Calculated properties

Crystal; Space group; Theory; Result
L12 Cu₃Au; No. 221; vdW-DF3-opt2; "cell volume V 52.14 Å³; number of atoms in the cell 4"
MoNbAgO₆; No. 1; PBE0; "cell volume V (45 atoms) 607.0 Å³; volume per atom 13.49 Å³"
TaSbO₅; No. 9; HSE06; "cell volume V 329.3 Å³; number of formula units Z 4; volume per atom 11.76 Å³"
NbTaSc₂O₈; No. 3; PBE; "cell volume V 142.8 Å³; number of atoms in the cell 12; volume per atom 11.90 Å³"
PbZrBa₂O₆; No. 123; r²SCAN; "cell volume V (Z = 1) 153.8 Å³; volume per atom 15.38 Å³"
Pb₃BiP₃O₁₂; No. 9; HSEsol; "cell volume V 1108 Å³; number of atoms in the cell 76; volume per atom 14.58 Å³"
Nb₂BP₃O₁₄; No. 1; r²SCAN; "cell volume V 266.6 Å³; number of atoms in the cell 20; volume per atom 13.33 Å³"
Mo₂TiGe₆; No. 21; PET-OMat-S (machine-learned potential); "cell volume V (18 atoms) 280.8 Å³; volume per atom 15.60 Å³"